We ran r²SCAN+rVV10 on non-crystalline B54N46 (ρ = 2.716 g/cm³) (remark: a learned potential made the glass) and found that its hydrostatic pressure is -2.3 GPa.

We ran r²SCAN+rVV10 on amorphous C81H19 at 2.298 g/cm³ (remark: a learned potential made the glass) and found that its hydrostatic pressure is 3.3 GPa.

We ran r²SCAN+rVV10 on amorphous B69H21N10 at 1.824 g/cm³ (remark: a learned potential made the glass; the alloy has partly unmixed) and found that its hydrostatic pressure is -2.3 GPa.